Q: What does DFT-r2SCAN give for Sc3S4 (C2/m)?
A: The unit-cell volume (14 atoms) is 282.1 Å³.

Task: estimate the DFT-PBEsol result for MnFe3 (R-3m).
Answer: unit-cell volume (hexagonal axes) 128.7 Å³ and number of atoms in the cell 12